DFT-PBEsol predicts that Nb4InC2P (P-6m2) has a volume per atom of 14.4 Å³/atom. r²SCAN+SOC gives the (11-20) surface of LaYS2 (R-3m) (3.9 Å film) (remark: doubtful) an electronic density of states near the Fermi level (within about 0.2 eV) of 0.967 states/eV per atom. r²SCAN+U predicts that the lead manganese neptunium oxide Pb2MnNpO6 (P21/c, no. 14) has an enthalpy of formation of -2.14 eV atom⁻¹. DD-RSH-CAM predicts that Al incorporated on the Mg sublattice in copper magnesium vanadium oxide CuMgVO4 (Cmcm, no. 63) (remark: further charges may be stable) has a (1+/0) charge transition level above the VBM of 1.67 eV and a (1+/0) charge transition level below the CBM of 2.41 eV. r²SCAN+U gives Ba6Fe4Ga2Si3O21 (P2) a computed band gap E_g of 1.93 eV. DFT (LDA) predicts that the magnesium aluminum oxide MgAl2O4 (I41/amd, no. 141) has a computed max. energy gap near E_F of 5.364 eV and a computed gap between the highest occupied and lowest unoccupied levels of 5.364 eV. r²SCAN+rVV10 predicts that aluminum fluoride (10-14) [R-3c] on top of SiGe(110) [F-43m] has an ideal work of separation (W_sep) of 0.630 J m-2, a shortest nearest-neighbour distance across the interface of 1.85 Å and an interfacial dipole energy of 1.20 eV. DFT (LDA) predicts that intermetallic LaAl4 (I4/mmm, no. 139) has an electronic density of states near the Fermi level (within about 0.2 eV) of 0.492 states/eV per atom.